* CdHgZn$_2$S$_4$ (space group Cm, monoclinic): r2SCAN meta-GGA cell volume (16 atoms) 359.5 Å³
* ZrTa$_2$Hf$_3$ (space group P4/mmm, tetragonal): r2SCAN meta-GGA cell volume V 125.3 Å³, number of formula units Z 1